First-principles data

[DFT-r2SCAN] As3 Ca2 Cu1 Zn2 in P63/mmc, hexagonal: dimensionless Fröhlich coupling strength for electrons = 0.397, E_b (electron polaron) = 11 meV, electron effective mass including polaronic renormalisation = 0.19 m_e, Fröhlich polaron coupling constant for holes = 0.414, hole polaron stabilization energy = 12 meV, polaronic hole mass = 0.30 m_e
[DFT-r2SCAN] CrFe2Ni in I-4m2: ħω_p = 4.13 eV, RMS Fermi velocity = 3.48 ×10⁵ m/s, ρλ = 12.0 ×10⁻¹⁶ Ω m², minimum unscreened plasma frequency = 4.05 eV, highest plasma frequency ω_p in any direction = 4.16 eV, ρλ product along the best axis = 11.9 ×10⁻¹⁶ Ω m²
[r2SCAN+rVV10] hafnium tritelluride in Cmcm, orthorhombic: absorption cross section per particle volume (C_abs/V) for a small sphere immersed in water, 400 to 700 nm = 13 μm²/μm³, absorption cross section per particle volume (C_abs/V) for a small sphere immersed in water, 700 to 1350 nm = 4.5 μm²/μm³
[DFT-r2SCAN] Al1 Ni9 Zn2 in P4/mmm, tetragonal: per-atom electron population of the occupied Ni(3d) states = 8.9, mean energy of the filled nickel 3d states measured from the Fermi level = -1.93 eV, per-atom electron population of the occupied Zn(3d) states = 10, mean energy of the filled zinc 3d states measured from the Fermi level = -7.25 eV, per-atom electron population of the occupied Al(3p) states = 2.5, mean energy of the filled aluminum 3p states measured from the Fermi level = -4.31 eV
[r2SCAN + SOC] Al2 Ca1 F2 O8 Sr5 in Fmm2, orthorhombic, n-type conduction: thermopower S with 1e+18 carriers/cm³ at 600 K = -476 uV/K, thermopower S with 1e+19 carriers/cm³ at 600 K = -282 uV/K, thermopower S with 1e+20 carriers/cm³ at 600 K = -118 uV/K, thermopower S with 1e+21 carriers/cm³ at 600 K = -73 uV/K
[mBJ] Mg4 Se1 Te3 in R3m, rhombohedral, -2.4% biaxial (0001) strain at constant perpendicular cell length: calculated band gap E_g = 3.10 eV
[SevenNet-0 (machine-learned potential)] copper silver sulfide in Cmcm, orthorhombic, -1% (001) biaxial strain: lowest Γ-point phonon frequency excluding acoustic modes (imaginary reported as negative) = 33.62 1/cm
[r2SCAN+rVV10] amorphous Ge43Ag19Te38 (remark: a learned potential made the glass): harmonic specific heat at 100 K = 0.194 J g⁻¹ K⁻¹, harmonic specific heat at 150 K = 0.220 J g⁻¹ K⁻¹, harmonic specific heat at 200 K = 0.232 J g⁻¹ K⁻¹, harmonic specific heat at 250 K = 0.238 J g⁻¹ K⁻¹, harmonic specific heat at 300 K = 0.241 J g⁻¹ K⁻¹, harmonic specific heat at 400 K = 0.244 J g⁻¹ K⁻¹
[DFT-r2SCAN] Co1 Li1 Se3 Ti1 in P21/m, monoclinic: average volume per atom = 20.8 Å³ per atom
[r2SCAN+rVV10] H2 Rb2 Se1 in C2/c, monoclinic: energy above the ground-state hull = 0.0 meV per atom, atomisation energy per atom = 2.59 eV/atom, volumetric mass density = 3.31 g/cm³
[DFT-r2SCAN] inverse spinel magnesium orthostannate in Imma, orthorhombic, (001) face: surface energy γ = 1.40 J/m2
[DFT-r2SCAN] O4 Pb1 Zr1 in I41/a, tetragonal: O-site V_zz = 7.87 ×10²¹ V/m², EFG asymmetry parameter η at the O site = 0.22, modulus of the oxygen nuclear quadrupole coupling e²Qq/h = 4.87 MHz, highest NQR transition frequency for O = 1.45 MHz